DFT results

Crystal  Symmetry  Case  Theory  Result
Pb2ZrTiO6  R3m, #160  n-type carriers  r²SCAN + SOC  Seebeck coefficient at 900 K and a carrier concentration of 1e+18 cm⁻³ -816 μV/K; Seebeck coefficient at 900 K and a carrier concentration of 1e+19 cm⁻³ -618 μV/K; Seebeck coefficient at 900 K and a carrier concentration of 1e+20 cm⁻³ -420 μV/K; Seebeck coefficient at 900 K and a carrier concentration of 1e+21 cm⁻³ -227 μV/K
BeCdSn2P4  I-4, #82  -  r2SCAN meta-GGA  rms deviation of tin atoms from their equilibrium positions along one axis at 0 K 3.7 pm; rms deviation of tin atoms from their equilibrium positions along one axis at 300 K 8.7 pm
ordered Ba0.75Sr0.25Mg2  P3m1, #156  K_Ba (next to 3 Ba, 12 Mg and 1 Sr), 1/9 substitution  HSE06 hybrid DFT  density of electronic states g(E) within roughly 0.4 eV on either side of the Fermi level 0.667 states/eV per atom
MoSeS  P-3m1  F on S's site  r²SCAN+rVV10 with HSE06 band edges  number of unpaired electrons in the +1 charge state 0.00; number of unpaired electrons in the 0 charge state 1